{"formula": "La8Bi3As3", "sg": "C2", "xc": "r2SCAN+rVV10", "mean energy of the filled bismuth 6p states measured from the Fermi level [eV]": -2.43, "arsenic 4s occupation number per atom": 1.5, "mean energy of the filled arsenic 4s states measured from the Fermi level [eV]": -10.57, "arsenic 4p occupation number per atom": 3.7, "mean energy of the filled arsenic 4p states measured from the Fermi level [eV]": -2.72}
{"formula": "PtGa2Al8", "sg": "C2/m", "xc": "r²SCAN", "platinum 5d occupation number per atom": 9.0, "mean energy of the filled platinum 5d states measured from the Fermi level [eV]": -4.75, "gallium 4s occupation number per atom": 1.1, "mean energy of the filled gallium 4s states measured from the Fermi level [eV]": -6.31, "gallium 4p occupation number per atom": 2.2, "mean energy of the filled gallium 4p states measured from the Fermi level [eV]": -3.91}
{"formula": "Zr2Si on top of Si(110), with Au segregated at the interface", "xc": "r2SCAN with HSE06 band edges", "remark": "this method failed its lab check", "n-type barrier height [eV]": 0.47, "p-type barrier height [eV]": 0.65}
{"formula": "Fdd2 Ba3P4(110)/Pmc21 InGaN2(010) [wurtzite (10-10)] heterointerface", "xc": "r2SCAN+rVV10 with HSE06 band edges", "valence band step from InGaN2 to Ba3P4 [eV]": 1.66, "conduction band step from InGaN2 to Ba3P4 [eV]": 1.14}
{"formula": "NbS2Cl2", "sg": "C2/m", "experiment": "band gap = 1.89 eV (single crystal, 298 K, indirect, optical absorption)", "xc": "r2SCAN0", "computed band gap E_g [eV]": 3.48}
{"formula": "Lu2Co3NiSi4", "sg": "C222", "xc": "PBEsol", "average DOS within approximately ±0.4 eV of the Fermi level [states/eV per atom]": 0.628}
{"formula": "CrSnF4", "sg": "C2/c", "case": "300 K", "xc": "r2SCAN+U", "phononic part of the thermal conductivity for heat flow along the crystallographic a axis [W/(m·K)]": 1.3, "lattice thermal conductivity along [010] [W/(m·K)]": 2.0, "lattice part of the thermal conductivity along c [W/(m·K)]": 3.2}
{"formula": "V5Te4", "sg": "I4/m", "case": "applied [001]–[110] shear of +1.5%", "xc": "PBEsol", "mean nearest-neighbor separation [Å]": 2.622, "shortest bond length from Te to its first coordination sphere [Å]": 2.729, "d_max from Te to its first coordination shell [Å]": 2.807}
{"formula": "Sc4AsTeSe3", "sg": "Cm", "xc": "r²SCAN", "enthalpy of formation [eV per atom]": -1.70}
{"formula": "AuIn2Te", "sg": "R-3m", "xc": "r2SCAN+rVV10", "mean energy of the filled tellurium 5s states measured from the Fermi level [eV]": -11.30, "tellurium 5p occupation number per atom": 4.2, "mean energy of the filled tellurium 5p states measured from the Fermi level [eV]": -2.98}
{"formula": "Ta2Nb5Ni6", "sg": "R-3m", "xc": "r²SCAN", "unsigned quadrupole coupling constant (QCC) of Ni [MHz]": 3.64, "highest nuclear quadrupole resonance frequency of nickel [MHz]": 1.89}
{"formula": "KVO2(SO4)·H2O", "sg": "P212121", "xc": "r²SCAN", "EFG tensor eigenvalue V_zz for K [×10²¹ V/m²]": 0.75, "electric field gradient asymmetry η at the potassium nucleus": 0.79, "unsigned quadrupole coupling constant (QCC) of K [MHz]": 1.09, "highest nuclear quadrupole resonance frequency of potassium [MHz]": 0.600, "EFG tensor eigenvalue V_zz for V [×10²¹ V/m²]": -4.05, "electric field gradient asymmetry η at the vanadium nucleus": 0.54}